| Compound | Space group | Theory | Result |
|---|---|---|---|
| RbSr2IO6 | R-3 | r²SCAN | Vzz(O) 13.8 ×10²¹ V/m²; EFG asymmetry parameter η at the O site 0.14; magnitude of the O quadrupole coupling constant 8.56 MHz; maximum oxygen nuclear quadrupole resonance (NQR) frequency 2.56 MHz |
| Bi2 Cu2 O4 Sc1 Te2 | I4/mmm, tetragonal | r2SCAN+rVV10 | Vzz(Bi) -27.2 ×10²¹ V/m²; EFG asymmetry parameter η at the Bi site 0.00; magnitude of the Bi quadrupole coupling constant 277 MHz; maximum bismuth nuclear quadrupole resonance (NQR) frequency 46.2 MHz; Vzz(Cu) 0.51 ×10²¹ V/m²; EFG asymmetry parameter η at the Cu site 0.00 |
| Ge3 Pt5 Sr1 | Cmcm, orthorhombic | r²SCAN | Vzz(Sr) -0.99 ×10²¹ V/m²; EFG asymmetry parameter η at the Sr site 0.08; magnitude of the Sr quadrupole coupling constant 7.30 MHz; maximum strontium nuclear quadrupole resonance (NQR) frequency 1.22 MHz |
| Ba2 Ga3 Pd1 | Pmm2, orthorhombic | r²SCAN | Vzz(Pd) 9.76 ×10²¹ V/m²; EFG asymmetry parameter η at the Pd site 0.29; magnitude of the Pd quadrupole coupling constant 156 MHz; maximum palladium nuclear quadrupole resonance (NQR) frequency 46.0 MHz |
| C18H14F4I2N4 | C2/m, monoclinic | r2SCAN+rVV10 | Vzz(N) -9.12 ×10²¹ V/m²; EFG asymmetry parameter η at the N site 0.19; magnitude of the N quadrupole coupling constant 4.51 MHz; maximum nitrogen nuclear quadrupole resonance (NQR) frequency 3.59 MHz; Vzz(I) 134 ×10²¹ V/m²; EFG asymmetry parameter η at the I site 0.14 |
| TiAl3C3 | P63/mmc | r²SCAN | Vzz(Ti) -1.00 ×10²¹ V/m²; EFG asymmetry parameter η at the Ti site 0.00; magnitude of the Ti quadrupole coupling constant 5.96 MHz; maximum titanium nuclear quadrupole resonance (NQR) frequency 1.28 MHz |
| Nb1 Pd7 | I4/mmm, tetragonal | r²SCAN | Vzz(Nb) -1.20 ×10²¹ V/m²; EFG asymmetry parameter η at the Nb site 0.00; magnitude of the Nb quadrupole coupling constant 9.26 MHz; maximum niobium nuclear quadrupole resonance (NQR) frequency 1.54 MHz |
| B4 Fe4 Mg1 | P4_2/n, tetragonal | r²SCAN | Vzz(B) 1.55 ×10²¹ V/m²; EFG asymmetry parameter η at the B site 0.10; magnitude of the B quadrupole coupling constant 1.52 MHz; maximum boron nuclear quadrupole resonance (NQR) frequency 0.761 MHz |